Simulation summary

Crystal & Space group & Functional & Result \\
\hline
FeSbO4 & I41md & r2SCAN+U & volume of the conventional unit cell (24 atoms) 266.2 Å³ \\
Li2FeAlO4 & P2/m & r2SCAN+U & volume of the conventional unit cell (Z = 1) 68.72 Å³ \\
Au5Bi & Cmmm & r²SCAN & volume of the conventional unit cell (12 atoms) 233.6 Å³ \\
CdSnF6 & Fm-3m & LDA & volume of the conventional unit cell (Z = 4) 558.2 Å³ \\
NdAlSi2 & P-3m1 & HSE & volume of the conventional unit cell (8 atoms) 164.2 Å³; volume per atom 20.52 Å³ \\
In6As2Se3S & C2 & PET-MAD-S 1.6 (machine-learned potential) & volume of the conventional unit cell 573.4 Å³; number of formula units Z 2; volume per atom 23.89 Å³ \\
YNb2Mo2N5 & R-3m & GGA-PBE & volume of the conventional unit cell (hexagonal axes, Z = 3) 331.2 Å³; volume per atom 11.04 Å³ \\
NbO2I & Pnma & r²SCAN & volume of the conventional unit cell 320.6 Å³; number of formula units Z 4 \\
Zr2O & Pnnm & PET-OMat-S (machine-learned potential) & volume of the conventional unit cell 96.15 Å³; number of atoms in the cell 6; volume per atom 16.03 Å³ \\
3R-CuCNS & - & HSE03 & volume of the conventional unit cell (hexagonal axes, 12 atoms) 215.5 Å³; volume per atom 17.96 Å³ \\
quartz (silicon dioxide) & P3_121 & r²SCAN & volume of the conventional unit cell 113.8 Å³; number of atoms in the cell 9 \\
33R-silicon carbide & - & GFN1-xTB (tight binding) & volume of the conventional unit cell (hexagonal axes, Z = 33) 745.0 Å³ \\
ZnGa15 & P-6m2 & r²SCAN & volume of the conventional unit cell 295.8 Å³; number of atoms in the cell 16; volume per atom 18.49 Å³ \\
KGdSn2O6 & P4/mmm & GGA-PBEsol & volume of the conventional unit cell (Z = 1) 131.2 Å³; volume per atom 13.12 Å³ \\
Sm4GaSbS9 & Aea2 & vdW-DF2 & volume of the conventional unit cell 3010 Å³; number of atoms in the cell 120; volume per atom 25.08 Å³ \\
chromium tantalate & I4_1md & GGA-PBE & volume of the conventional unit cell 265.9 Å³; number of formula units Z 4; volume per atom 11.08 Å³ \\